Compound	Symmetry	Method	Result
monoclinic AlGaIn2N4	Cm, No. 8	GGA-PBE	unit cell volume 215.8 Å³; number of formula units Z 2; volume per atom 13.49 Å³
rhombohedral GaIr3La2	R-3m, No. 166	r²SCAN	unit cell volume (hexagonal axes) 344.7 Å³; number of formula units Z 3; volume per atom 19.15 Å³
monoclinic Cd2S2SeTe3Zn4	Cm, No. 8	vdW-DF-C09	unit cell volume (Z = 2) 636.7 Å³
monoclinic ordered BaLaAgSe0.5S2.5	Cm, No. 8	GGA-PBEsol	unit cell volume (24 atoms) 622.3 Å³; volume per atom 25.93 Å³